Computed values

At the HSE06 level, the point defect Au_Ta in amorphous Ta2O5 (mean over sites) (remark: this method missed its lab check; a learned potential made the glass) shows a vertical level above valence band (charge 0 to -1) of 4.02 eV, a vertical level below conduction band (charge 0 to -1) of 0.86 eV, a vertical level above valence band (charge -1 to -2) of 2.97 eV, a vertical level below conduction band (charge -1 to -2) of 1.92 eV, a vertical level above valence band (charge -2 to -1) of 0.40 eV and a vertical level below conduction band (charge -2 to -1) of 4.48 eV.